Q: What does r2SCAN meta-GGA give for tetragonal PdZnAl4 (space group I41/amd)?
A: The ε_1 at 633 nm is 0.50 and the ε″(633 nm) is 9.1.

Q: What does r2SCAN meta-GGA give for CaMgZn (space group P21/c)?
A: The ε_1 at 633 nm is -16 and the ε″(633 nm) is 9.8.

Q: What does r2SCAN meta-GGA give for tetragonal SrPd2GaAl (space group P4/nmm)?
A: The ε_1 at 633 nm is -13 and the ε″(633 nm) is 9.8.

Task: estimate the r2SCAN meta-GGA result for orthorhombic Y2SiP (space group Cmcm).
Answer: ε_1 at 633 nm 5.3 and ε″(633 nm) 11